Calculated properties

Formula & Space group & System & Functional & Remark & Result \\
\hline
WTa2S5Te & P3m1 & - & r2SCAN+rVV10 & - & atomic volume 20.1 A^3/atom \\
CoFeVO$_{5}$ & C2/c & - & r2SCAN+U & - & max. AM spin splitting 0.40 eV; average altermagnetic spin splitting 0.094 eV; energy of the lowest non-altermagnetic order relative to the lowest altermagnetic order 12.7 meV per magnetic atom \\
Ca$_{5}$RhPd$_{4}$ & P4/mmm & - & r²SCAN & - & orbital-resolved DOS at E$_{F}$ for Ca 3d (eV⁻¹ per Ca atom) 0.24; orbital-resolved DOS at E$_{F}$ for Rh 4d (eV⁻¹ per Rh atom) 0.42; orbital-resolved DOS at E$_{F}$ for Pd 4d (eV⁻¹ per Pd atom) 0.12 \\
La$_{3}$CdRh$_{4}$O$_{14}$ & C2 & - & r²SCAN & - & formation energy -1.92 eV/atom \\
W$_{5}$B$_{21}$ & P6$_{3}$/m & - & PBE0 & perhaps far from converged in the k-mesh & effective isotropic shear modulus μ 266 GPa; aggregate Young's modulus 619 GPa; isotropic Poisson's ratio 0.161 \\
Zn$_{2}$SnTe$_{4}$ & P$\bar{4}$2m & at 300 kelvin & r2SCAN+rVV10 & - & a-axis κ$_{ph}$ within one 100 nm crystallite 2.7 W/(m K); lattice thermal conductivity along the b axis within a single 100 nm grain 2.7 W/(m K); phonon thermal conductivity in the c direction inside one 100 nm grain 3.1 W/(m K) \\
Ca$_{2}$InGa$_{7}$ & P$\bar{4}$m2 & - & r²SCAN & - & first-neighbor distance r(Ga–Ga) 2.44 Å; first-neighbor distance r(In–Ga) 2.70 Å; first-neighbor distance r(Ca–Ga) 3.33 Å \\
Ag$_{5}$Sb & P$\bar{6}$2m & - & r²SCAN & - & single-crystal elastic constant C11 109 GPa; single-crystal elastic constant C12 83.5 GPa; single-crystal elastic constant C13 71.4 GPa; single-crystal elastic constant C33 146 GPa; single-crystal elastic constant C44 28.6 GPa \\
Ca2Ni3PtGe4 & P-4m2 & - & r²SCAN & - & ⟨V$_{Bader}$⟩(Ca) 12.9 Å³; ⟨V$_{Bader}$⟩(Ni) 15.1 Å³; ⟨V$_{Bader}$⟩(Pt) 22.8 Å³; ⟨V$_{Bader}$⟩(Ge) 18.1 Å³ \\
GaAl$_{3}$N$_{3}$As & Amm2 & - & PET-OMat-S (machine-learned potential) & - & formation energy -0.69 eV/atom \\
WCu$_{4}$ & Pm & point defect V$_\text{Cu}$[0] (next to 8 Cu and 2 W), in the copper-rich limit, using a cell of 30 atoms & r²SCAN & - & E$_{f}$ 0.50 eV \\
4H-silicon carbide & P6$_{3}$mc & nearest-neighbor C$_\text{i}$–P$_\text{Si}$ pair & r²SCAN & - & (2+/3+) level relative to the valence band maximum -0.15 eV; (+/2+) level relative to the valence band maximum 0.37 eV; (0/+) level relative to the valence band maximum 1.27 eV; (−/0) level relative to the valence band maximum 1.70 eV \\